cubic Rb$_3$TaTe$_4$ (No. 217); hybrid DFT (HSE06); calculated bandgap 2.01 eV